First-principles data

Ag (Fm-3m)
functional: DFT (PBE)
B0: 93 GPa
lab value: bulk modulus = 102 GPa

fluorite-type PtAl2 (Fm-3m)
functional: PET-OMAD-S (machine-learned potential)
B0: 133 GPa